| formula | symmetry | theory | result |
|---|---|---|---|
| Hf2MoC2N | Imm2 | HSE06 hybrid DFT | volume of the conventional unit cell (12 atoms) 137.3 Å³ |
| CdMg4O5 | I-4m2 | r2SCAN meta-GGA | volume of the conventional unit cell 253.2 Å³; number of formula units Z 2; volume per atom 12.66 Å³ |
| anti-Ruddlesden-Popper Ca4Sb2O | - | PET-OMAD-S (machine-learned potential) | volume of the conventional unit cell (14 atoms) 346.8 Å³ |
| FeNbF6 | P-1 | r2SCAN+U | volume of the conventional unit cell 114.2 Å³; number of atoms in the cell 8 |
| WNi4Cu | F-43m | TM | volume of the conventional unit cell 274.1 Å³; number of atoms in the cell 24 |
| AlIn3P3As | Pm | SG4 | volume of the conventional unit cell (8 atoms) 196.1 Å³; volume per atom 24.51 Å³ |
| TaNb3N4O4 | Cm | DFT (PBEsol) | volume of the conventional unit cell 320.9 Å³; number of formula units Z 2; volume per atom 13.37 Å³ |
| Sc9Pt4Ge | P63/mmc | r2SCAN meta-GGA | volume of the conventional unit cell 553.3 Å³; number of formula units Z 2 |
| Sr2Pt3ZnGe4 | P-4m2 | r2SCAN meta-GGA | volume of the conventional unit cell 197.3 Å³; number of formula units Z 1 |
| Mg3SnSe4 | Cmmm | DFT (PBEsol) | volume of the conventional unit cell 352.7 Å³; number of atoms in the cell 16; volume per atom 22.04 Å³ |
| Ba2In2Te3 | I213 | r2SCAN+rVV10 | volume of the conventional unit cell 1130 Å³; number of atoms in the cell 28 |
| magnetoplumbite (PbFe12O19) | - | HSE06 hybrid DFT | volume of the conventional unit cell 691.2 Å³; number of atoms in the cell 64; volume per atom 10.80 Å³ |
| La4Bi2Te | I-42d | r2SCAN+rVV10 | volume of the conventional unit cell (Z = 4) 927.9 Å³ |
| CaBi2Te4 | R-3m | HSEsol | volume of the conventional unit cell (hexagonal axes) 705.8 Å³; number of atoms in the cell 21 |
| Cu2SiSe3 | Cc | r2SCAN meta-GGA | volume of the conventional unit cell (Z = 4) 496.1 Å³ |
| Nb5Al4C5N4 | R3m | r2SCAN meta-GGA | volume of the conventional unit cell (hexagonal axes, 54 atoms) 594.0 Å³ |
| Pd5Cu | Cmmm | PET-OMAD-S (machine-learned potential) | volume of the conventional unit cell (12 atoms) 168.8 Å³; volume per atom 14.07 Å³ |
| MgMoF8 | P-1 | r2SCAN+rVV10 | volume of the conventional unit cell (Z = 2) 279.4 Å³ |
| Pb7STe6 | R-3m | MACE-MPA-0 (machine-learned potential) | volume of the conventional unit cell (hexagonal axes) 1436 Å³; number of atoms in the cell 42; volume per atom 34.19 Å³ |
| Pd5In | P-6m2 | DFT (PBEsol) | volume of the conventional unit cell 93.38 Å³; number of atoms in the cell 6; volume per atom 15.56 Å³ |
| HfSiC2 | P63mc | DFT (PBE) | volume of the conventional unit cell 106.0 Å³; number of formula units Z 2 |
| Mg4PdCu | I422 | BLYP | volume of the conventional unit cell 228.6 Å³; number of atoms in the cell 12 |
| LaNi2Ge | R-3m | r2SCAN meta-GGA | volume of the conventional unit cell (hexagonal axes, Z = 3) 216.0 Å³ |
| Cr3O4 | I41/amd | r2SCAN+U | volume of the conventional unit cell (Z = 4) 291.2 Å³ |
| La2Cd9Bi9 | Cm | r2SCAN meta-GGA | volume of the conventional unit cell (Z = 2) 1351 Å³; volume per atom 33.78 Å³ |
| La2Au6SnSiAl2 | C2/m | PET-OMAD-S (machine-learned potential) | volume of the conventional unit cell 478.4 Å³; number of formula units Z 2 |
| L12 TiCo3 | - | PET-OMat-S (machine-learned potential) | volume of the conventional unit cell (Z = 1) 45.64 Å³ |
| Ga2PAs | P3m1 | revTPSS | volume of the conventional unit cell 86.16 Å³; number of formula units Z 1 |
| MnCoB2 | Amm2 | r2SCAN meta-GGA | volume of the conventional unit cell 66.00 Å³; number of formula units Z 2 |
| Sr2PdPtAs2 | Pc | MACE-MPA-0 (machine-learned potential) | volume of the conventional unit cell (Z = 2) 287.0 Å³ |
| fluorite-type Al2Cu | Fm-3m | EAM (force field) | volume of the conventional unit cell 204.2 Å³; number of atoms in the cell 12 |
| Li3VO4 | I-42m | r2SCAN meta-GGA | volume of the conventional unit cell 167.8 Å³; number of formula units Z 2 |